Computed values

Ag2BiGeO5 (P21/c, no. 14) | r2SCAN+rVV10 | cell volume (36 atoms): 526.3 Å³ | volume per atom: 14.62 Å³
KTl2BSe3 (P21/m, no. 11) | r2SCAN | unit cell volume (14 atoms): 402.5 Å³
Pt3Ni3Mg2 (Pmmm) | HSE06 | volume of the unit cell (Z = 1): 113.5 Å³
ZrTiN2 (R-3m, no. 166) | r2SCAN | volume of the conventional unit cell (hexagonal axes): 129.8 Å³ | number of formula units Z: 3
Hg3Zn2Se2Te3 (Cm) | PBEsol | unit cell volume: 583.4 Å³ | number of formula units Z: 2
AuCl (P42/ncm, no. 138) | vdW-DF-cx | unit cell volume: 197.0 Å³ | number of atoms in the cell: 8
Li4AlGa3O8 (P1, no. 1) | SevenNet-l3i5 (machine-learned potential) | volume of the unit cell (16 atoms): 176.6 Å³ | volume per atom: 11.04 Å³
CrHf3N5 (P-1) | r2SCAN | unit-cell volume (Z = 2): 217.3 Å³ | volume per atom: 12.07 Å³
HgMoO4 (C2/c) | r2SCAN | unit-cell volume: 330.7 Å³ | number of atoms in the cell: 24
ZrTeS4 (C2/m, no. 12) | LDA | unit cell volume (12 atoms): 267.0 Å³
rock-salt NiO | r2SCAN+rVV10 | volume of the unit cell (Z = 4): 71.44 Å³
Cd2SeTe (Pmmn, no. 59) | SevenNet-l3i5 (machine-learned potential) | unit cell volume: 209.6 Å³ | number of formula units Z: 2 | volume per atom: 26.20 Å³
GaAl4Sb5 (I-4m2, no. 119) | LDA | unit cell volume: 565.4 Å³ | number of formula units Z: 2
TiRuPtAl (P4mm, no. 99) | LDA | unit-cell volume (4 atoms): 55.69 Å³
MoP (Fm-3m, no. 225) | PET-OMat-S (machine-learned potential) | cell volume V (Z = 4): 121.8 Å³
AgFeH4 (Cmmm, no. 65) | rev-vdW-DF2 | unit cell volume (Z = 2): 99.94 Å³ | volume per atom: 8.328 Å³
Y15AlGe16O56 (Cm) | r2SCAN | cell volume (Z = 2): 1932 Å³ | volume per atom: 10.98 Å³
ReRh2 (Cmcm, no. 63) | HSE06 | conventional cell volume (12 atoms): 163.7 Å³
SrPdSi (P-6m2) | r2SCAN | volume of the unit cell: 70.71 Å³ | number of formula units Z: 1 | volume per atom: 23.57 Å³
KLiZnSe2 (I-4m2, no. 119) | r2SCAN | unit cell volume: 232.2 Å³ | number of atoms in the cell: 10
La2Zn15Al2 (R-3m) | r2SCAN | unit cell volume (hexagonal axes, 57 atoms): 934.8 Å³
VWN2 (Pmm2, no. 25) | PBEsol | volume of the unit cell: 37.10 Å³ | number of atoms in the cell: 4
Rb5AgO2Te (P4/mmm, no. 123) | HSE06 | unit cell volume (9 atoms): 311.1 Å³
ThAu2Al2 (P4/nmm, no. 129) | PET-OMat-S (machine-learned potential) | volume of the conventional unit cell (Z = 2): 203.8 Å³
Tl2AgBrCl2 (Pnma, no. 62) | r2SCAN | unit cell volume (Z = 4): 727.0 Å³
TlInClBr (P4mm, no. 99) | MACE-MPA-0 (machine-learned potential) | volume of the conventional unit cell (Z = 1): 130.7 Å³
W2CoAl5 (P4/mmm, no. 123) | MACE-MPA-0 (machine-learned potential) | conventional cell volume (8 atoms): 113.8 Å³ | volume per atom: 14.22 Å³
MoAl (Pmma, no. 51) | PBEsol | cell volume V (Z = 2): 59.84 Å³
Zn2Pt3O8 (P4332, no. 212) | HSE06 | cell volume V: 610.5 Å³ | number of formula units Z: 4
ZnAl2GeO6 (R3, no. 146) | MACE-MPA-0 (machine-learned potential) | unit cell volume (hexagonal axes, Z = 3): 283.2 Å³
orthorhombic ZnAs | r2SCAN+D4 | unit cell volume: 306.6 Å³ | number of formula units Z: 8
PbSb2O6-type MnSb2O6 | r2SCAN+U | unit-cell volume: 110.0 Å³ | number of atoms in the cell: 9 | volume per atom: 12.22 Å³